Simulation summary

| compound | space group | case | method | remark | result |
|---|---|---|---|---|---|
| CaScO5As | No. 15 | conduction electrons | HSE06 + spin-orbit coupling | - | S (300 K, doping 1e+18 cm⁻³) -401 μV/K; S (300 K, doping 1e+19 cm⁻³) -211 μV/K; S (300 K, doping 1e+20 cm⁻³) -68 μV/K |
| ZrP2O6F2 | No. 164 | ε_biax = +1% in the (0001) plane | r²SCAN+D3(BJ) | - | lowest zone-centre optic mode frequency (negative when imaginary) 42.72 cm⁻¹ |
| CdZn4Te4S | Imm2 | - | r²SCAN+rVV10 | - | effective electron mass in the c direction 0.13 m0; m_e* along b 0.13 m0; conduction-band effective mass along a 0.14 m0 |
| Mg2AuHf | No. 216 | - | SevenNet-l3i5 (machine-learned potential) | without LO-TO splitting | highest phonon wavenumber at q = 0 (without LO–TO splitting) 242 cm⁻¹ |
| IrRh3Ca2P4 | No. 115 | - | DFT (r2SCAN) | - | plasma energy 3.97 eV; √⟨v_F²⟩ 5.51 ×10⁵ m/s; figure of merit ρ_0λ 18.1 ×10⁻¹⁶ Ω m²; smallest intraband plasma frequency 1.73 eV; largest principal plasma frequency 4.71 eV; resistivity–mean free path product along the best axis 12.9 ×10⁻¹⁶ Ω m² |
| ordered Sc0.6Al0.4N | No. 166 | ε_biax = +3% in the (0001) plane | r²SCAN-L | - | calculated direct band gap 1.969 eV |
| Cu2Au3Zn2 | C2/m | - | DFT (r2SCAN) | - | unscreened plasma energy of the conduction electrons 7.58 eV; minimum unscreened plasma energy over polarizations 6.70 eV; lowest bulk plasmon energy 11.33 eV; plasmonic quality factor −ε_1/ε_2 at 633 nm 1.8; solar absorptance of an opaque sample 22 %; visible transmittance T_vis at a film thickness of 10 nm 38 % |
| SrV2O6 | C222 | holes | HSE06 + spin-orbit coupling | The holes are so heavy that they may hop rather than move in bands, which the calculation assumes | S (600 K, doping 1e+18 cm⁻³) 772 μV/K; S (600 K, doping 1e+19 cm⁻³) 574 μV/K; S (600 K, doping 1e+20 cm⁻³) 377 μV/K; S (600 K, doping 1e+21 cm⁻³) 186 μV/K |